First-principles data

formula  symmetry  theory  density of states at the Fermi level [per eV per atom]
HfNi5P  P4/mmm  r²SCAN  0.53
RhCu5  C2/m  r²SCAN  0.41
La2PdPt6B  R-3m, No. 166  r²SCAN  0.70
Sr2CoGaN  P4/mmm, No. 123  r²SCAN  0.39
ZrRh4Al3  R-3m, No. 166  r²SCAN  0.44
Pt4Cu2In2B  I4/mmm, No. 139  r²SCAN  0.40
V5WMn6  Cmmm, No. 65  r²SCAN  0.68
PdInSn3  C2/m  r²SCAN  0.29
Sc4Pd2AuIn  R-3m, No. 166  r²SCAN  0.64
Ti2NbAl3  Cmmm, No. 65  r²SCAN  0.60
MgRh2Ga4  P42/mnm, No. 136  r²SCAN  0.33
HfBi  Pmmn, No. 59  r²SCAN+rVV10  0.38
Rb3Np2S7  Cmmm, No. 65  r²SCAN+rVV10  0.16
NdMn4Al8  I4/mmm  r²SCAN  0.32
Cu5AuGe2  I4/mmm, No. 139  r²SCAN  0.31
Ti3PtC  R-3c, No. 167  r²SCAN  0.30
La6SbO12  R-3, No. 148  r²SCAN  0.58
AgIn12Bi3  P4/mmm  r²SCAN  0.42
CsRu2As2  I4/mmm, No. 139  r²SCAN  0.56
Ba2Mg6Sn3  P-62m, No. 189  r²SCAN  0.34
Y2PdPt  P21/m, No. 11  r²SCAN  0.65
NbV2Rh3  P4/mmm, No. 123  r²SCAN  0.73
FeGeAsO  Pmc21  r²SCAN  0.27
Hf3Co2Ga4  P-6, No. 174  r²SCAN  0.36